At the SevenNet-l3i5 (machine-learned potential) level, Bi2Ir (space group C2/m) shows a heat of formation of 0.0 eV/atom.
At the r2SCAN level, Ba2Ga4Pt3Rh (space group P-4m2) shows a heat of formation of -0.8 eV/atom.
According to r2SCAN, double perovskite O6ReScSr2 has a heat of formation of -2.9 eV/atom.
At the SevenNet-0 (machine-learned potential) level, AcCFN2 (space group P21/m) shows a heat of formation of -1.8 eV/atom.
At the r2SCAN level, Au8In2Bi (space group P-1) shows a heat of formation of -0.1 eV/atom.
According to r2SCAN, Rh7V (space group P-6m2) has a heat of formation of -0.2 eV/atom.
At the r2SCAN level, Au4Al (space group Cmmm) shows a heat of formation of -0.2 eV/atom.
At the GAM level, PbTe3Zn2 (space group Imm2) shows a heat of formation of -0.3 eV/atom.
At the HSE06+D3 level, B3NP2 (space group Cmc21) shows a heat of formation of -0.5 eV/atom.
According to r2SCAN, BiCrPd14 (space group P4/mmm) has a heat of formation of -0.1 eV/atom.
At the PET-OMAD-S+D3(BJ) (machine-learned potential) level, InGaAl2Sb4 (space group P-4m2) shows a heat of formation of 0.0 eV/atom.
According to r²SCAN+rVV10, NiSeTe2Y4 (space group P2/m) has a heat of formation of -1.4 eV/atom.
According to r²SCANh, 2H-silver aluminate has a heat of formation of -2.2 eV/atom.
According to BEEF-vdW, AgAlIn2La (space group I-4m2) has a heat of formation of -0.3 eV/atom.
At the r2SCAN level, Pt3SiY (space group I4mm) shows a heat of formation of -1.2 eV/atom.
According to r²SCAN+rVV10, KPI3 (space group P-1) has a heat of formation of -0.7 eV/atom.